| Crystal | Symmetry | Case | Functional | Remark | Result |
|---|---|---|---|---|---|
| tetragonal CaLaRu2Sn2 | No. 99 | ε_biax = +1.5% in the (001) plane | mBEEF | - | electronic density of states near the Fermi level (within about 0.2 eV) 0.553 states/eV per atom; strain energy per atom 5.149 meV atom⁻¹; direction-averaged in-plane stress σip (positive for tension) 2.511 GPa |
| hexagonal FeGe2Mg6 | No. 189 | (11-20) biaxial strain, ε∥ = -4.5%, ε⊥ = 0 | DFT-HSE06 | - | electronic density of states near the Fermi level (within about 0.2 eV) 0.252 states/eV per atom; spin polarisation near the Fermi level -21.12 %; max. atomic spin moment ms 3.013 μ_B |
| monoclinic P2W | - | - | SOGGA | - | electronic density of states near the Fermi level (within about 0.2 eV) 0.293 states/eV per atom |
| hexagonal Ga3Ti4 | No. 191 | - | SCAN | - | electronic density of states near the Fermi level (within about 0.2 eV) 0.386 states/eV per atom |
| monoclinic Mo2NbS4 | No. 12 | - | DFT-PBEsol | - | electronic density of states near the Fermi level (within about 0.2 eV) 0.436 states/eV per atom |
| rhombohedral Cu2PdZn2 | No. 166 | - | DFT (LDA) | - | electronic density of states near the Fermi level (within about 0.2 eV) 0.229 states/eV per atom |
| tetragonal NbSbTi(001) slab | No. 129 | t_film = 17.6 Å | DFT-r2SCAN | - | electronic density of states near the Fermi level (within about 0.2 eV) 0.752 states/eV per atom |
| cubic AuCu4Tb | No. 216 | using the UAuCu4 cell parameters | DFT-PBEsol | doubtful | electronic density of states near the Fermi level (within about 0.2 eV) 1.611 states/eV per atom |